Simulation summary

Measurements on BaO2 (I4/mmm) find a refractive index of 1.85 (at 589 nm, greatest principal value). Calculations on tetragonal BaO2 (I4/mmm) with r²SCAN shifted to the HSE06 gap yield a refractive index at long wavelengths of 1.81, an electronic permittivity of 3.29, a refractive index at 589 nm of 1.84, a birefringence at long wavelengths of 0.135, a birefringence at 589 nm of 0.138 and a Abbe number of 49. Calculations on orthorhombic CsTaWO6 (Imma) with r²SCAN shifted to the HSE06 gap yield a refractive index at long wavelengths of 2.13, an electronic permittivity of 4.54, a refractive index at 589 nm of 2.21, a birefringence at long wavelengths of 0.015, a birefringence at 589 nm of 0.013 and a Abbe number of 19.